Simulation summary

Q: What does PET-OMat-S (machine-learned potential) give for Ta2Au (space group P-1, #2)?
A: The unit cell volume (6 atoms) is 108.1 Å³.

Task: estimate the SevenNet-l3i5 (machine-learned potential) result for Cu2CdGeS2Se2 (space group Fmm2).
Answer: cell volume 706.1 Å³ and number of formula units Z 4

Task: estimate the vdW-DF2 result for arsenic(V) oxide (space group P212121, #19).
Answer: conventional cell volume 378.6 Å³ and number of atoms in the cell 28

Q: What does rVV10 give for Bi2Sb2Te3 (space group R-3m)?
A: The unit cell volume (hexagonal axes, Z = 3) is 735.0 Å³ and the volume per atom is 35.00 Å³.

Task: estimate the PBEsol result for Ti2Zn3Ga (space group Pmm2, #25).
Answer: volume of the conventional unit cell 88.24 Å³ and number of formula units Z 1

Task: estimate the r2SCAN result for MgTi2Ir3 (space group P4/mmm, #123).
Answer: conventional cell volume (6 atoms) 89.88 Å³

Q: What does HSE06 give for Zn2Ga2N2SO (space group Pm, #6)?
A: The unit cell volume (Z = 1) is 107.8 Å³.

Q: What does HSE06 give for Rb2PbO3 (space group Cmc21, #36)?
A: The unit cell volume (24 atoms) is 493.0 Å³.

Q: What does rVV10 give for TiNi2B2 (space group I4/mmm)?
A: The unit cell volume (10 atoms) is 96.44 Å³.

Q: What does r2SCAN give for NiMnS2 (space group P-3m1, #164)?
A: The cell volume V is 65.04 Å³ and the number of atoms in the cell is 4.

Task: estimate the LDA result for Mn2FeCo (space group Imm2, #44).
Answer: unit cell volume (Z = 2) 82.50 Å³

Task: estimate the PET-MAD-S 1.6 (machine-learned potential) result for Al6AsP5 (space group Cm).
Answer: cell volume 501.4 Å³ and number of formula units Z 2

Task: estimate the PET-OMat-S+D3(BJ) (machine-learned potential) result for thionyl fluoride (space group P1, #1).
Answer: unit cell volume (Z = 1) 70.46 Å³

Task: estimate the SevenNet-l3i5 (machine-learned potential) result for SrIrGa3 (space group I4mm, #107).
Answer: unit cell volume (Z = 2) 215.1 Å³ and volume per atom 21.51 Å³

Task: estimate the SevenNet-0 (machine-learned potential) result for Zr3Mo2CrN6 (space group P3m1, #156) (remark: not the ground state).
Answer: volume of the unit cell 130.3 Å³, number of atoms in the cell 12 and volume per atom 10.86 Å³

Task: estimate the r2SCAN result for LuRu2B2 (space group I4/mmm, #139).
Answer: unit-cell volume (Z = 2) 141.8 Å³

Q: What does SevenNet-l3i5 (machine-learned potential) give for RbKNaTiOF5 (space group Imm2, #44)?
A: The unit cell volume is 314.2 Å³, the number of atoms in the cell is 20 and the volume per atom is 15.71 Å³.

Q: What does PBEsol give for YInAlN3 (space group P4mm)?
A: The conventional cell volume (12 atoms) is 144.8 Å³.

Task: estimate the PBEsol result for Cs2NiPo2 (space group Immm, #71).
Answer: cell volume (10 atoms) 380.2 Å³

Q: What does r2SCAN give for Sb4MnSe8 (space group R-3m, #166)?
A: The cell volume (hexagonal axes) is 1027 Å³ and the number of formula units Z is 3.

Q: What does PET-MAD-S 1.6+D3(BJ) (machine-learned potential) give for CsRb2Ir3S6 (space group Cm, #8)?
A: The unit-cell volume (24 atoms) is 511.8 Å³.

Task: estimate the PET-OMAD-S (machine-learned potential) result for monoclinic zinc tungstate.
Answer: unit cell volume (Z = 2) 131.3 Å³

Task: estimate the r2SCAN+rVV10 result for C3H10Cl2N2 (space group P21/c, #14).
Answer: unit cell volume 631.0 Å³, number of formula units Z 4 and volume per atom 9.280 Å³

Q: What does HSE03 give for YIr (space group P63/mmc, #194) (remark: doubtful: it relaxed to a cell whose proportions differ from the given one's by over 8%)?
A: The unit cell volume is 89.71 Å³ and the number of formula units Z is 2.